{"formula": "TiO3", "sg": "P63/mmc", "xc": "MACE-MPA-0 (machine-learned potential)", "unit cell volume (8 atoms) [Å³]": 111.1}
{"formula": "HfZrCTe", "sg": "P-6m2", "xc": "DFT-HSE06", "volume of the conventional unit cell [Å³]": 141.4, "number of formula units Z": 2}
{"formula": "monoclinic KCdBr2F", "sg": "P2_1/m", "xc": "r2SCAN+rVV10", "conventional cell volume (Z = 2) [Å³]": 272.2, "volume per atom [Å³]": 27.22}
{"formula": "triclinic SeICl", "sg": "P1", "xc": "r2SCAN+D3(BJ)", "cell volume V [Å³]": 219.5, "number of formula units Z": 2, "volume per atom [Å³]": 36.58}
{"formula": "Al4V2O9", "sg": "P-3c1", "xc": "r2SCAN+U", "volume of the conventional unit cell [Å³]": 271.8, "number of formula units Z": 2}
{"formula": "Ag", "xc": "EAM (force field)", "unit cell volume (4 atoms) [Å³]": 68.40, "volume per atom [Å³]": 17.10}
{"formula": "monoclinic Na2AgIn3S6 (sodium silver indium sulfide)", "sg": "C2/m", "xc": "DFT-PBEsol", "conventional cell volume [Å³]": 482.4, "number of formula units Z": 2}
{"formula": "orthorhombic AgSi2P3", "sg": "Imm2", "xc": "vdW-DF-cx", "unit cell volume [Å³]": 236.4, "number of formula units Z": 2}
{"formula": "Rh3Cu6InSn2", "sg": "C2/m", "xc": "DFT-r2SCAN", "cell volume (Z = 2) [Å³]": 341.1, "volume per atom [Å³]": 14.21}
{"formula": "rhombohedral Pb2Si3 (lead silicide)", "sg": "R-3m", "xc": "DFT-PBEsol", "cell volume V (hexagonal axes) [Å³]": 822.6, "number of atoms in the cell": 30}
{"formula": "rhombohedral CdI2 (cadmium iodide)", "sg": "R-3m", "xc": "rVV10", "unit cell volume (hexagonal axes, Z = 15) [Å³]": 1645}
{"formula": "KBaI2Br", "sg": "P4/mmm", "xc": "SevenNet-0 (machine-learned potential)", "cell volume (5 atoms) [Å³]": 275.7, "volume per atom [Å³]": 55.14}
{"formula": "hexagonal NaBaSb (sodium barium antimonide)", "sg": "P6_3/mmc", "xc": "DFT-PBE", "unit cell volume (Z = 2) [Å³]": 212.7, "volume per atom [Å³]": 35.45}
{"formula": "orthorhombic Y2FeC2 (yttrium iron carbide)", "sg": "Pnma", "xc": "DFT-r2SCAN", "cell volume V [Å³]": 309.6, "number of atoms in the cell": 20}
{"formula": "orpiment (As2S3)", "xc": "revTPSS", "unit cell volume [Å³]": 482.8, "number of formula units Z": 4}
{"formula": "anatase-type ZrO2", "xc": "DFT (LDA)", "cell volume [Å³]": 164.6, "number of atoms in the cell": 12}
{"formula": "trigonal NaNpVCl6 (sodium neptunium vanadium chloride)", "sg": "P-31c", "xc": "r2SCAN+U+rVV10", "unit cell volume (Z = 2) [Å³]": 461.9, "volume per atom [Å³]": 25.66}
{"formula": "tetragonal Ca-Cu-Al compound CaCuAl", "sg": "P4/nmm", "xc": "DFT-r2SCAN", "volume of the unit cell [Å³]": 124.0, "number of formula units Z": 2}
{"formula": "triclinic C26H18Br2Cl2CuN4O6S2", "sg": "P-1", "xc": "r2SCAN+rVV10", "unit cell volume (Z = 1) [Å³]": 680.8}
{"formula": "monoclinic PdTlSe (palladium thallium selenide)", "sg": "C2/m", "xc": "DFT-PBEsol", "remark": "doubtful: it relaxed to a cell whose proportions differ from the given one's by over 8%", "unit cell volume (12 atoms) [Å³]": 282.4}
{"formula": "triclinic Sc7W12MoO48 (scandium tungsten molybdenum oxide)", "sg": "P1", "xc": "DFT-r2SCAN", "volume of the unit cell (Z = 1) [Å³]": 1247, "volume per atom [Å³]": 18.34}
{"formula": "trigonal TiSTe", "sg": "P-3m1", "xc": "r2SCAN+rVV10", "volume of the unit cell (Z = 2) [Å³]": 137.4}
{"formula": "cubic Nb-Co compound Nb7Co", "sg": "Im-3m", "xc": "DFT-r2SCAN", "cell volume V (Z = 2) [Å³]": 273.6}
{"formula": "trigonal InGeSe3", "sg": "P-31m", "xc": "r2SCAN+rVV10", "unit cell volume [Å³]": 256.8, "number of formula units Z": 2}